Simulation summary

We ran r²SCAN on Na2Cd2TeO6 (space group C2/m) and found that its energy above the ground-state hull is 26 meV atom⁻¹, its atomization energy per atom is 3.62 eV per atom, its mass density is 5.46 g/cm^3 and its formation enthalpy with spin-orbit coupling is -1.466 eV per atom.